First-principles data

Heusler ScCu₂Ga; r2SCAN; λ⟨ω²⟩ (r2SCAN): 98 meV²; logarithmic average phonon frequency ω_log in r2SCAN: 12.2 meV